DFT results

Task: estimate the hybrid DFT (HSE06) result for substitutional Ta on the U site in uranic oxide (UO<sub>3</sub>) (space group Pm-3m) (remark: The perfect crystal gains by a distortion that a defect or a carrier set off in another calculation, so it is probably unstable at 0 K, and these numbers are for the undistorted form).
Answer: transition level above valence band (0/-1) 2.13 eV and transition level below conduction band (0/-1) 1.11 eV

Q: What does DFT (PBEsol) give for Ti<sub>2</sub>Si<sub>2</sub>CrC<sub>5</sub> (space group P3m1)?
A: The reflectance at 589 nm is 38.32 %, the refractive index at 589 nm is 3.622, the extinction coefficient at 589 nm is 1.458, the refractive index at 193 nm is 1.897 and the extinction coefficient at 193 nm is 1.903.

Q: What does r²SCAN + SOC give for electron carriers in Ni<sub>2</sub>MgH<sub>3</sub> (space group Cmce) (remark: The undoped crystal's own electrons and holes change the coefficient by 10 μV/K or more up to 10²¹ per cm³ at 300 K, up to 10²¹ at 600 K and up to 10²¹ at 900 K, and the second set's often at heavier doping and lower temperature too. Those values, of which some even have their sign reversed, hang on the overlap, and on giving electrons and holes the same relaxation time. r2SCAN can close a real gap)?
A: The Seebeck coefficient at 300 K (doping 1e+18 per cm³) is 0 μV/K, the Seebeck coefficient at 300 K (doping 1e+19 per cm³) is 0 μV/K, the Seebeck coefficient at 300 K (doping 1e+20 per cm³) is 1 μV/K and the Seebeck coefficient at 300 K (doping 1e+21 per cm³) is 2 μV/K.

Q: What does r²SCAN+rVV10 give for CdCN<sub>2</sub> (01-12) (R-3m) covered by PbO (100) (Pbcm)?
A: The work of separation is 0.43 J/m², the shortest distance across is 3.16 Å and the interface dipole is -0.22 eV.

Q: What does DFT (r2SCAN) give for Rh2FeSi (space group P4/mmm)?
A: The colour CIELAB (L*) is 76, the colour CIELAB (a*) is 3, the colour CIELAB (b*) is 2 and the colour CIELAB (C*) is 4.

Q: What does DFT (r2SCAN) give for Au<sub>4</sub>CaSr (space group Immm)?
A: The electrons per atom (filled shells, Au 5d) is 9.8 and the band centre from the Fermi level (filled shells, Au 5d) is -4.45 eV.

Task: estimate the DFT (r2SCAN) result for AlZnLiBa (space group R3m).
Answer: formation energy -0.25 eV per atom

Task: estimate the DFT (PBEsol) result for Al<sub>5</sub>InSb<sub>6</sub> (space group C222).
Answer: bulk modulus 52 GPa

Task: estimate the r²SCAN+rVV10 with HSE06 band edges result for La on Ca's site in CaZn2Sb2 (space group P-3m1) (in the growth that favours it most) (remark: further charges may be stable).
Answer: formation energy with Fermi level at valence band top (charge +1) 0.26 eV and formation energy with Fermi level at valence band top (charge 0) 0.75 eV

Task: estimate the r²SCAN+rVV10 result for C<sub>26</sub>H<sub>36</sub>N<sub>4</sub>O<sub>6</sub> (space group P-1).
Answer: hole mass (at 13° from a) 13 m_e and hole mass (at 6° from the normal to the ab plane) 19 m_e

Task: estimate the DFT (r2SCAN) result for ZnAu<sub>6</sub>Sr<sub>2</sub>Ge (space group C2/m).
Answer: plasma frequency 3.90 eV, rms Fermi velocity 6.64 ×10⁵ m/s, resistivity times mean free path 22.8 ×10⁻¹⁶ Ω m², lowest plasma frequency 3.10 eV, highest plasma frequency 4.64 eV and resistivity times mean free path along best axis 17.1 ×10⁻¹⁶ Ω m²

Task: estimate the DFT-LDA result for MoW<sub>2</sub>Nb (space group F-43m).
Answer: lowest optical phonon at the zone centre (negative if imaginary) 180.6 cm⁻¹

Task: estimate the DFT-LDA result for BiTlMg (space group F-43m).
Answer: lowest optical phonon at the zone centre (negative if imaginary) 57.13 cm⁻¹

Q: What does r²SCAN+U shifted to the HSE06 gap give for orthorhombic trinickel bis(arsenate)?
A: The onset of direct absorption at 1 per μm is 5.00 eV, the calculated onset above band gap is 0.84 eV, the onset of direct absorption at 10 per μm is 5.34 eV, the direct absorption at 589 nm is 0.00 per μm and the efficiency of an ideal solar cell 0.5 μm thick by direct absorption is 0.0 %.

Q: What does hybrid DFT (HSE06) give for SnZnAg<sub>2</sub>Te<sub>2</sub>S<sub>2</sub> (space group Fmm2)?
A: The electronic permittivity is 8.12, the refractive index is 2.85, the birefringence is 0.135, the reflectance below the gap is 0.231 and the electronic polarisability is 36.0 Å³ per formula unit.

Task: estimate the DFT (r2SCAN) result for NpAcNa<sub>2</sub>O<sub>6</sub> (space group P2<sub>1</sub>/c).
Answer: nearest neighbours (Np–O) 2.00 Å, nearest neighbours (Na–O) 2.34 Å and nearest neighbours (Ac–O) 2.44 Å

Q: What does DFT (r2SCAN) give for AuCuZr<sub>2</sub> (space group P4mm)?
A: The volume is 18.7 Å³ per atom.

Q: What does hybrid DFT (HSE06) give for Cu<sub>3</sub>Sr<sub>2</sub>O<sub>5</sub> (space group Immm)?
A: The electronic permittivity is 4.98, the refractive index is 2.23, the birefringence is 0.344, the reflectance below the gap is 0.145 and the electronic polarisability is 16.8 Å³ per formula unit.

Task: estimate the DFT (r2SCAN) result for TcCuO<sub>4</sub>Br (space group P-1).
Answer: net magnetic moment 0.00 μB per atom

Task: estimate the r²SCAN + SOC result for GaMnAg<sub>2</sub>S<sub>4</sub> (space group I-4).
Answer: orbital moments (spins along c, S) -0.002 μB and orbital moments (spins along a, S) -0.002 μB

Q: What does DFT (r2SCAN) give for Sn<sub>2</sub>Sc<sub>6</sub>P (space group P-62m)?
A: The mean Bader charge (Sc) is 1.24 e, the mean Bader charge (Sn) is -2.42 e and the mean Bader charge (P) is -2.58 e.

Q: What does DFT (r2SCAN) give for Au<sub>12</sub>CuPd<sub>3</sub> (space group P4/mmm)?
A: The plasma frequency is 6.99 eV, the rms Fermi velocity is 9.91 ×10⁵ m/s, the resistivity times mean free path is 10.5 ×10⁻¹⁶ Ω m², the lowest plasma frequency is 6.93 eV, the highest plasma frequency is 7.11 eV and the resistivity times mean free path along best axis is 10.1 ×10⁻¹⁶ Ω m².

Q: What does HSE06 + SOC give for p-type conduction in calcite calcium carbonate (space group R-3c)?
A: The highest power factor over relaxation time (300 K) is 24 ×10¹⁰ W/(m K² s), the highest power factor over relaxation time (600 K) is 34 ×10¹⁰ W/(m K² s) and the highest power factor over relaxation time (900 K) is 34 ×10¹⁰ W/(m K² s).

Task: estimate the r²SCAN+rVV10 result for CdCuCsCl<sub>6</sub> (space group P312).
Answer: calculated band gap 0.92 eV

Task: estimate the DFT (r2SCAN) result for Al<sub>2</sub>ZnCu<sub>5</sub> (space group Cmmm).
Answer: formation energy -0.19 eV per atom

Q: What does DFT (r2SCAN) give for Ti4Fe2Ru7Al (space group R-3m)?
A: The net magnetic moment is 0.00 μB per atom.

Task: estimate the DFT (r2SCAN) result for BePt<sub>6</sub>RhTiSi (space group Imm2).
Answer: density 15.48 g/cm³, energy above competing phases 24 meV/atom, cohesive energy 6.03 eV/atom and states at Fermi level 0.35 per eV per atom

Task: estimate the r²SCAN + SOC result for electrons in Ba2PdH4 (space group Pnma).
Answer: highest power factor over relaxation time (300 K) 21 ×10¹⁰ W/(m K² s), highest power factor over relaxation time (600 K) 44 ×10¹⁰ W/(m K² s) and highest power factor over relaxation time (900 K) 57 ×10¹⁰ W/(m K² s)

Q: What does r²SCAN+U+rVV10 give for Mn<sub>2</sub>CuRb<sub>3</sub>Br<sub>9</sub> (space group P-3m1)?
A: The site moments (Cu) is -0.35 μB and the site moments (Mn) is 4.45 μB.

Task: estimate the DFT (r2SCAN) result for Ru<sub>16</sub>AlCa<sub>7</sub>O<sub>48</sub> (space group Cm) (remark: the magnetic order is undecided).
Answer: net magnetic moment 0.15 μB per atom

Q: What does DFT (PBEsol) give for Ge<sub>2</sub>SeTe (space group Cm) (+3% isotropic strain within the (001) plane)?
A: The volume is 24.9 Å³ per atom.

Task: estimate the DFT (r2SCAN) result for NbBaSbO<sub>6</sub> (space group P-31c) (at T = 300 K).
Answer: lattice thermal conductivity 3.8 W/(m K), isotopically pure lattice thermal conductivity 3.8 W/(m K), lattice thermal conductivity in 100 nm grains 3.1 W/(m K), lattice thermal diffusivity 1.9 mm²/s, isochoric heat capacity 2.00 MJ/(m³ K) and heat capacity weighted anharmonic linewidth percent of frequency 2.1